Simulation summary

[GGA-PBEsol] Na3SbS2Se2 (space group Fmm2): lowest optical phonon frequency at Γ (imaginary shown as negative) = 59.09 cm^-1
[r²SCAN+rVV10 with HSE06 band edges] Bi(011̄2)/SrSiO₃(101̄) interface (remark: this method failed a lab check: a barrier's change between two metals on one substrate): Schottky barrier Φ_n = 2.10 eV, Schottky barrier Φ_p = 4.36 eV